Simulation summary

Task: estimate the DFT-r2SCAN result for Sc8IrCu2 (C2/m, no. 12).
Answer: energy above hull 1 meV/atom, cohesive energy 4.65 eV/atom, states at Fermi level 0.41 per eV per atom, unenhanced Sommerfeld coefficient 10.8 mJ/(mol K²), density 5.07 g/cm³ and formation energy with spin-orbit coupling -0.364 eV/atom

Task: estimate the DFT-r2SCAN result for CrRh2Se4 (C2/m, no. 12).
Answer: energy above hull 42 meV/atom, states at Fermi level 0.24 per eV per atom, unenhanced Sommerfeld coefficient 3.92 mJ/(mol K²) and density 7.06 g/cm³

Q: What does DFT-r2SCAN give for Sc3PdAl3Sn2 (P-62m, no. 189)?
A: The energy above hull is 24 meV/atom, the cohesive energy is 4.41 eV/atom, the states at Fermi level is 0.45 per eV per atom, the unenhanced Sommerfeld coefficient is 9.63 mJ/(mol K²), the density is 5.27 g/cm³ and the formation energy with spin-orbit coupling is -0.687 eV/atom.

Task: estimate the DFT-r2SCAN result for La5Pt2Sb (I4/mcm, no. 140).
Answer: energy above hull 27 meV/atom, cohesive energy 5.25 eV/atom, states at Fermi level 0.84 per eV per atom, unenhanced Sommerfeld coefficient 15.92 mJ/(mol K²), density 8.38 g/cm³ and formation energy with spin-orbit coupling -1.046 eV/atom

Task: estimate the DFT-r2SCAN result for ZrNbB2 (Amm2).
Answer: energy above hull 46 meV/atom, cohesive energy 6.91 eV/atom, states at Fermi level 0.35 per eV per atom, unenhanced Sommerfeld coefficient 3.28 mJ/(mol K²) and density 6.86 g/cm³

Task: estimate the DFT-r2SCAN result for V14WAl (Cmmm).
Answer: energy above hull 26 meV/atom, cohesive energy 4.87 eV/atom, states at Fermi level 1.00 per eV per atom, unenhanced Sommerfeld coefficient 37.8 mJ/(mol K²), density 7.01 g/cm³ and formation energy with spin-orbit coupling -0.060 eV/atom

Task: estimate the DFT-r2SCAN result for Mo6Mn6P7 (P-6).
Answer: energy above hull 0.0 meV/atom, cohesive energy 4.61 eV/atom, states at Fermi level 0.39 per eV per atom, unenhanced Sommerfeld coefficient 17.5 mJ/(mol K²) and density 7.15 g/cm³

Q: What does DFT-r2SCAN give for gold (Au) (I4/mmm, no. 139)?
A: The energy above hull is 9 meV/atom, the cohesive energy is 3.41 eV/atom, the states at Fermi level is 0.27 per eV per atom, the unenhanced Sommerfeld coefficient is 0.63 mJ/(mol K²), the density is 18.45 g/cm³ and the formation energy with spin-orbit coupling is 0.010 eV/atom.
Experimentally, Au (Fm-3m) has a cohesive energy of 368 kJ/mol (heat of sublimation). Experimentally, Au (fcc, Fm-3m) has a Sommerfeld coefficient of 0.749 mJ/(mol K²) and a density of 19.29 g/cm³ (273 K).

Task: estimate the DFT-r2SCAN result for Ca4RhAg (P4/mmm).
Answer: energy above hull 88 meV/atom, cohesive energy 3.00 eV/atom, states at Fermi level 0.37 per eV per atom, unenhanced Sommerfeld coefficient 5.28 mJ/(mol K²) and density 3.46 g/cm³

Task: estimate the DFT-r2SCAN result for Sc2MgNi2 (P4/mbm, no. 127).
Answer: energy above hull 21 meV/atom, cohesive energy 4.17 eV/atom, states at Fermi level 0.85 per eV per atom, unenhanced Sommerfeld coefficient 10.05 mJ/(mol K²) and density 4.51 g/cm³

Q: What does r2SCAN+rVV10 give for TlMnZrTe3 (Cmcm)?
A: The energy above hull is 8 meV/atom, the cohesive energy is 3.95 eV/atom, the states at Fermi level is 0.35 per eV per atom, the unenhanced Sommerfeld coefficient is 4.86 mJ/(mol K²), the density is 7.03 g/cm³ and the formation energy with spin-orbit coupling is -0.700 eV/atom.

Q: What does DFT-r2SCAN give for Ba2MgAu6Si (R-3m, no. 166)?
A: The energy above hull is 85 meV/atom, the cohesive energy is 3.69 eV/atom, the states at Fermi level is 0.38 per eV per atom, the unenhanced Sommerfeld coefficient is 8.9 mJ/(mol K²), the density is 10.24 g/cm³ and the formation energy with spin-orbit coupling is -0.590 eV/atom.

Task: estimate the DFT-r2SCAN result for FePd3Pt4 (I4/mmm, no. 139).
Answer: energy above hull 2 meV/atom, cohesive energy 5.14 eV/atom, states at Fermi level 0.65 per eV per atom, unenhanced Sommerfeld coefficient 12.24 mJ/(mol K²), density 16.16 g/cm³ and formation energy with spin-orbit coupling -0.165 eV/atom

Q: What does DFT-r2SCAN give for MnCo5Al6 (Cmmm, no. 65)?
A: The energy above hull is 32 meV/atom, the cohesive energy is 4.50 eV/atom, the states at Fermi level is 0.24 per eV per atom, the unenhanced Sommerfeld coefficient is 6.8 mJ/(mol K²) and the density is 6.01 g/cm³.

Task: estimate the DFT-r2SCAN result for LaInGaSn (Pmmm, no. 47).
Answer: energy above hull 70 meV/atom, cohesive energy 3.66 eV/atom, states at Fermi level 0.45 per eV per atom, unenhanced Sommerfeld coefficient 4.24 mJ/(mol K²), density 7.17 g/cm³ and formation energy with spin-orbit coupling -0.558 eV/atom

Task: estimate the DFT-r2SCAN result for RhPd15Bi4 (P4/mmm, no. 123).
Answer: energy above hull 49 meV/atom, cohesive energy 3.96 eV/atom, states at Fermi level 0.52 per eV per atom, unenhanced Sommerfeld coefficient 24.6 mJ/(mol K²), density 12.57 g/cm³ and formation energy with spin-orbit coupling -0.115 eV/atom